With PET-OMAD-S (machine-learned potential), we obtain for Mo2IrRh [P4/mmm, no. 123] a unit cell volume (4 atoms) of 57.58 Å³ and a volume per atom of 14.39 Å³.